Simulation summary

CrYTlBr$_{6}$ [No. 5] by r2SCAN+U+rVV10 => total magnetic moment per formula unit 4.00 μB
K3Cr4F12 [P2/c] by r2SCAN+U+rVV10 => total magnetic moment per formula unit 15.00 μB
Nb$_{2}$Ti$_{3}$C$_{3}$N$_{2}$ [No. 166] by r2SCAN meta-GGA => total magnetic moment per formula unit 0.00 μB
Al$_{4}$CoFe$_{3}$ [No. 123] by r2SCAN meta-GGA => total magnetic moment per formula unit 0.00 μB
Bi$_{6}$Mn$_{5}$Lu [No. 164] by r2SCAN meta-GGA => total magnetic moment per formula unit 19.93 μB
FeCo [No. 65] by DFT (PBEsol) => total magnetic moment per formula unit 4.28 μB
Th3P4-type La$_{3}$Se$_{4}$ by revTPSS => total magnetic moment per formula unit 0.00 μB
YNiZn [Pnma] by DFT (PBE) => total magnetic moment per formula unit 0.00 μB
zinc-blende vanadium monosulfide by optPBE-vdW (remark: another spin order may be lower) => total magnetic moment per formula unit 2.27 μB
Ag$_{3}$P$_{2}$O$_{7}$ [No. 35] by r2SCAN meta-GGA => total magnetic moment per formula unit 0.00 μB
SrHf20S12 [P2/m] by r2SCAN meta-GGA => total magnetic moment per formula unit 0.00 μB
SnZnCaN$_{2}$ [No. 166] by r2SCAN meta-GGA (remark: the magnetic order is undecided) => total magnetic moment per formula unit 0.00 μB
Cr$_{3}$SiP [No. 62] by DFT (PBE) (remark: another spin order may be lower) => total magnetic moment per formula unit 1.6 μB
RhAsS [P213] by r2SCAN meta-GGA => total magnetic moment per formula unit 0.00 μB
VTa$_{2}$LaO$_{9}$ [No. 33] by r2SCAN meta-GGA => total magnetic moment per formula unit 0.00 μB
Ni$_{2}$Mn$_{2}$GeAs [No. 187] by r2SCAN meta-GGA => total magnetic moment per formula unit 0.00 μB
Ga$_{2}$YNaBr$_{6}$ [No. 14] by r2SCAN meta-GGA => total magnetic moment per formula unit 0.00 μB
AgMg$_{3}$B$_{4}$ [No. 187] by r2SCAN meta-GGA => total magnetic moment per formula unit 0.00 μB
AlFeMn$_{2}$ [No. 225] by WC (remark: not the ground state) => total magnetic moment per formula unit 6.79 μB
InNi$_{2}$Pr [No. 51] by HSE06 hybrid DFT (remark: another spin order may be lower) => total magnetic moment per formula unit 2.12 μB
aluminum antimonate [No. 109] by r2SCAN meta-GGA => total magnetic moment per formula unit 0.00 μB
Ca2Fe6O11 [R-3m] by r2SCAN meta-GGA => total magnetic moment per formula unit 0.00 μB
VZnAgO$_{4}$ [No. 82] by r2SCAN meta-GGA => total magnetic moment per formula unit 0.00 μB
In$_{4}$SeS$_{5}$ [No. 59] by r2SCAN meta-GGA => total magnetic moment per formula unit 0.00 μB